First-principles data

We ran r2SCAN meta-GGA on Sr2RhInN (strontium rhodium indium nitride) [P4/mmm, no. 123] and found that its real part of the dielectric function at 633 nm is -9.6 and its imaginary part of the dielectric function at 633 nm is 9.1.